Calculated properties

Crystal	Symmetry	Functional	Remark	Result
Nb1 Se5 Ta1	Pm	DFT (PBE)	-	volume of the unit cell 201.5 Å³; number of atoms in the cell 7
WIr2Al	P4/mmm	DFT (PBE)	-	volume of the unit cell 57.71 Å³; number of atoms in the cell 4
Ba3 Lu2 Mo1 O9	P$\bar{3}$m1	r2SCAN meta-GGA	-	volume of the unit cell 224.2 Å³; number of formula units Z 1; volume per atom 14.95 Å³
Ge1 Mo1 Pd1 Si1	Pmn2$_{1}$	HISS	-	volume of the unit cell (8 atoms) 118.9 Å³
Ta5Bi	P2/m	DFT (PBEsol)	-	volume of the unit cell 111.5 Å³; number of formula units Z 1
Ir3 Pd5	P4/mmm	DFT (PBEsol)	-	volume of the unit cell (8 atoms) 114.6 Å³
Cd2SSe	P-4m2	PET-MAD-S 1.6+D3(BJ) (machine-learned potential)	-	volume of the unit cell 106.4 Å³; number of formula units Z 1; volume per atom 26.61 Å³
O6 Rh2 Sr1	P$\bar{3}$1m	r2SCAN meta-GGA	doubtful	volume of the unit cell 124.2 Å³; number of formula units Z 1; volume per atom 13.80 Å³
Ca3 Cu2 Ni4	C2/m	r2SCAN meta-GGA	-	volume of the unit cell (Z = 2) 315.7 Å³
nitrogen	P6$_{3}$/mmc	DFT-LDA	-	volume of the unit cell (4 atoms) 71.35 Å³; volume per atom 17.84 Å³
Au2 Ca1 Pd3	Cmmm	r2SCAN meta-GGA	-	volume of the unit cell (12 atoms) 227.4 Å³
Al1 As2 In3 P2	R3m	PET-OMat-S (machine-learned potential)	-	volume of the unit cell (hexagonal axes) 634.8 Å³; number of atoms in the cell 24
orthorhombic GdTiO$_{3}$	-	r2SCAN+rVV10	-	volume of the unit cell 232.8 Å³; number of atoms in the cell 20; volume per atom 11.64 Å³
ErFe4B4	P42/nmc	DFT (PBE)	-	volume of the unit cell 174.1 Å³; number of atoms in the cell 18
Rh9 Ta2 V1	P4/mmm	r2SCAN meta-GGA	-	volume of the unit cell 169.2 Å³; number of atoms in the cell 12; volume per atom 14.10 Å³
Cu2 La1 Mg1	Fm$\bar{3}$m	r2SCAN meta-GGA	-	volume of the unit cell (Z = 4) 325.1 Å³; volume per atom 20.32 Å³
O5 Ta1 W1	Amm2	PET-OMat-S (machine-learned potential)	-	volume of the unit cell (14 atoms) 199.1 Å³
Ba4 Ca4 Cd1 Zn3	Cm	r2SCAN meta-GGA	-	volume of the unit cell 961.6 Å³; number of atoms in the cell 24
Pd3Pt5P	Cmcm	r2SCAN meta-GGA	-	volume of the unit cell 538.9 Å³; number of atoms in the cell 36; volume per atom 14.97 Å³
Al2 S1 Si1	I$\bar{4}$2d	DFT (PBEsol)	-	volume of the unit cell (Z = 4) 344.1 Å³
C14 Laves phase HfMn$_{2}$	-	r2SCAN0	-	volume of the unit cell 224.2 Å³; number of formula units Z 4; volume per atom 18.68 Å³
Al5 Cu1 Ir1 Ni3	P4mm	r2SCAN meta-GGA	-	volume of the unit cell 123.2 Å³; number of formula units Z 1
Al2 Ga2 P3 Sb1	Cmm2	HISS	-	volume of the unit cell 353.6 Å³; number of formula units Z 2; volume per atom 22.10 Å³
6H-ZnS	P63mc	DFT (PBEsol)	-	volume of the unit cell (Z = 6) 230.1 Å³